Computed values

When Cs2RhBr2F4 (I4/mmm) is calculated with r2SCAN+rVV10, the total magnetic moment is 1.00 μB per formula unit.
We ran r2SCAN on potassium lead manganese selenide (K2PbMnSe4) (I-42m) and found that its total magnetic moment is 0.00 μB per formula unit.
When Ca16Al24Cr3TeO64 (I-4) is calculated with r2SCAN, the total magnetic moment is 0.00 μB per formula unit.
When vanadium oxide (VO2) (Pca21) is calculated with HSE06, the total magnetic moment is 1.00 μB per formula unit.
When the Ru-Co-Cu compound RuCoCu2 (P4/mmm) is calculated with LDA (remark: another spin order may be lower), the total magnetic moment is 1.86 μB per formula unit.
When P2S3 (P21) is calculated with r2SCAN+rVV10, the total magnetic moment is 0.00 μB per formula unit.
We ran r2SCAN on the Ba-Al compound BaAl2 (P4/nmm) and found that its total magnetic moment is 0.00 μB per formula unit.
When Ba2Ti3TaAs4O2 (Pmma) is calculated with r2SCAN, the total magnetic moment is 0.00 μB per formula unit.
When palladium iridium telluride (Pd2IrTe6) (P-31m) is calculated with r2SCAN+rVV10, the total magnetic moment is 0.00 μB per formula unit.
When Cs2KVF6 (Fm-3m) is calculated with SCAN, the total magnetic moment is 2.0 μB per formula unit.
When α-NaVO3 is calculated with r2SCAN, the total magnetic moment is 0.00 μB per formula unit.
We ran r2SCAN on Mn2Ga2Sn (P-3m1) (remark: another spin order may be lower) and found that its total magnetic moment is 6.12 μB per formula unit.
We ran r2SCAN+D3(BJ) on TiTa2VS8 (P2/m) (remark: another spin order may be lower) and found that its total magnetic moment is 1.87 μB per formula unit.
We ran r2SCAN+rVV10 on ZnGe5As2 (P-4m2) and found that its total magnetic moment is 0.00 μB per formula unit.
We ran r2SCAN on SrPt2As2 (P21/c) and found that its total magnetic moment is 0.00 μB per formula unit.
When potassium magnesium oxide (K2Mg2O3) (P21/c) is calculated with r2SCAN+rVV10, the total magnetic moment is 0.00 μB per formula unit.
When manganese silver oxide (MnAg6O2) (P-3m1) is calculated with r2SCAN+rVV10, the total magnetic moment is 0.00 μB per formula unit.
When AcTcO4Br (C2/m) is calculated with r2SCAN, the total magnetic moment is 0.00 μB per formula unit.
When Zn4In8Se15S (R3m) is calculated with r2SCAN, the total magnetic moment is 0.00 μB per formula unit.
We ran LDA (VWN) on NaCl-type NpS (remark: another spin order may be lower) and found that its total magnetic moment is 3.72 μB per formula unit.
When CrFe2Al (Fm-3m) is calculated with PBE (remark: other calculations of this phase find no net moment), the total magnetic moment is 0.96 μB per formula unit.
We ran r2SCAN on strontium ruthenium oxide (Sr3Ru4O12) (I4/mmm) and found that its total magnetic moment is 10.00 μB per formula unit.
We ran r2SCAN+rVV10 on lanthanum niobium sulfide (LaNbS4) (P21/c) and found that its total magnetic moment is 0.00 μB per formula unit.
When lithium cobalt tin oxide (Li2CoSnO4) (P2/m) is calculated with SOGGA (remark: other calculations of this phase find no net moment), the total magnetic moment is 3.00 μB per formula unit.
We ran PBEsol+SOC on TlMnAsI6 (P312) (remark: other calculations of this phase find no net moment) and found that its total magnetic moment is 4.99 μB per formula unit.
We ran HSEsol on AgZn2BO4 (I-42m) and found that its total magnetic moment is 0.00 μB per formula unit.
We ran r2SCAN on the Cr-Ni-In compound Cr2NiIn (Cmm2) and found that its total magnetic moment is 0.01 μB per formula unit.
When manganese iron boride (Mn2FeB2) (Cmmm) is calculated with optB88-vdW, the total magnetic moment is 5.49 μB per formula unit.
We ran r2SCAN on the Sr-La-Zn compound SrLa5Zn6 (Cmmm) and found that its total magnetic moment is 0.85 μB per formula unit.
We ran r2SCAN on lithium platinum oxide (Li4Pt5O12) (P2/m) and found that its total magnetic moment is 0.00 μB per formula unit.
When the Ti-Ni-Pt-Zn compound TiNi2Pt10Zn3 (P4/mmm) is calculated with r2SCAN, the total magnetic moment is 0.00 μB per formula unit.
We ran r2SCAN on gadolinium technetium silicide (GdTcSi) (P4/nmm) and found that its total magnetic moment is 0.00 μB per formula unit.